According to r2SCAN+rVV10, WMo3Te6Se2 [P-6m2] has an electron effective mass of 0.46 m_e.
At the r2SCAN meta-GGA level, Cu₂O(PO₄) [Pnnm] shows an electron effective mass of 4.30 m_e.